Within LDA, ReMn2Si (Fm-3m) is found to have a cell volume V of 182.8 Å³ and a number of formula units Z of 4.
La4Pd3Cu (#25) was studied in r2SCAN, where its cell volume V (8 atoms) equals 204.6 Å³ and its volume per atom equals 25.58 Å³.
GdRhAl (#62) was studied in r2SCAN, where its cell volume V equals 232.2 Å³ and its number of atoms in the cell equals 12.
Within r2SCAN, CoPd7Si4 (#189) is found to have a cell volume V (Z = 3) of 500.8 Å³.
Within HSE06, Ti6CuSn2 (#189) is found to have a cell volume V (Z = 1) of 157.5 Å³.
Within HSEsol, CsNbI4Cl2 (#12) is found to have a cell volume V of 632.0 Å³ and a number of atoms in the cell of 16.
Within revTPSS, ScAl2 (#194) is found to have a cell volume V (Z = 4) of 213.9 Å³.
Within PBEsol, Ca2AuN (#166) is found to have a cell volume V (hexagonal axes) of 234.8 Å³ and a number of atoms in the cell of 12.
HgZnGeS4 (#82) was studied in r2SCAN, where its cell volume V (14 atoms) equals 315.3 Å³.
Li2PdIn (#216) was studied in r²SCAN+rVV10, where its cell volume V equals 253.7 Å³ and its number of formula units Z equals 4.
Within HISS, InGa3N3As (#8) is found to have a cell volume V (16 atoms) of 233.9 Å³.
gamma-titanium aluminide was studied in PBE, where its cell volume V equals 32.42 Å³, its number of atoms in the cell equals 2 and its volume per atom equals 16.21 Å³.
Within MACE-MPA-0 (machine-learned potential), TaMo (#47) is found to have a cell volume V (Z = 4) of 134.5 Å³.
La2Ni2Ag (#65) was studied in r2SCAN, where its cell volume V equals 219.6 Å³, its number of atoms in the cell equals 10 and its volume per atom equals 21.96 Å³.
Within r2SCAN, wurtzite beryllium oxide (#186) is found to have a cell volume V (4 atoms) of 27.51 Å³ and a volume per atom of 6.878 Å³.
CuAlOSe (#129) was studied in r2SCAN, where its cell volume V equals 108.5 Å³ and its number of atoms in the cell equals 8.
Within PET-OMat-S (machine-learned potential), InTi4NiSe8 (#216) is found to have a cell volume V of 1232 Å³ and a number of atoms in the cell of 56.
Mo6Se7 (#1) was studied in r2SCAN, where its cell volume V equals 312.5 Å³ and its number of formula units Z equals 1.
Within PBEsol, sodium alanate (#137) (remark: doubtful) is found to have a cell volume V (Z = 2) of 151.3 Å³.
Ge2Sn4SiC (#38) was studied in HISS, where its cell volume V (16 atoms) equals 390.6 Å³.
Within PBE, KMo2F7 (#10) is found to have a cell volume V of 192.0 Å³ and a number of atoms in the cell of 10.
Within r²SCAN+rVV10, Sn3Sb4 (P-43m) is found to have a cell volume V of 239.5 Å³ and a number of formula units Z of 1.
FePtAl (#194) was studied in LAK, where its cell volume V equals 86.90 Å³ and its number of atoms in the cell equals 6.
Within r²SCAN+U, La4Fe3O12 (#2) is found to have a cell volume V (19 atoms) of 236.7 Å³.